Cu2MgV2O8 (copper magnesium vanadium oxide) in #14 by r2SCAN+U => principal EFG component V_zz at the Mg site 1.26 ×10²¹ V/m², EFG asymmetry (Mg) 0.70, absolute value of the nuclear quadrupole coupling constant of magnesium 6.08 MHz, highest-frequency Mg NQR line 1.69 MHz
RbCr3S5 (rubidium chromium sulfide) in #12 by DFT-r2SCAN => principal EFG component V_zz at the Rb site -5.85 ×10²¹ V/m², EFG asymmetry (Rb) 0.75, absolute value of the nuclear quadrupole coupling constant of rubidium 18.9 MHz, highest-frequency Rb NQR line 10.3 MHz
C2H12Cl4N4O2OsS2 in P-4 by r2SCAN+rVV10 => principal EFG component V_zz at the S site 18.4 ×10²¹ V/m², EFG asymmetry (S) 0.39, absolute value of the nuclear quadrupole coupling constant of sulfur 30.8 MHz, highest-frequency S NQR line 15.8 MHz
lithium hexafluorobismuthate in #148 by DFT-r2SCAN => principal EFG component V_zz at the Li site -0.017 ×10²¹ V/m², EFG asymmetry (Li) 0.00, absolute value of the nuclear quadrupole coupling constant of lithium 0.016 MHz, highest-frequency Li NQR line 0.008 MHz, principal EFG component V_zz at the Bi site -1.49 ×10²¹ V/m², EFG asymmetry (Bi) 0.00